DFT results

Cu$_2$F$_9$PdTl$_3$ (P-3m1, trigonal) was studied in r2SCAN, where its spin polarization at the Fermi level equals -100 %.
Na3NiRh3O8 (R-3m) was studied in r²SCAN+U, where its spin polarization at the Fermi level equals 100 %.
Within r2SCAN, Pd5Pt6Al (Cmmm) is found to have a spin polarization at the Fermi level of -9 %.
Ag$_2$CuF$_8$Y (P-1, triclinic) was studied in r²SCAN+U, where its spin polarization at the Fermi level equals 100 %.
Ca5Zn2N (Pnma) was studied in r2SCAN, where its spin polarization at the Fermi level equals -12 %.
Within r2SCAN, CoAlGe (Pnma) is found to have a spin polarization at the Fermi level of 6 %.